Computed values

BaCu3O4 in P4/mmm; r²SCAN (remark: the magnetic order is undecided); magnetic moment 0.00 μB per formula unit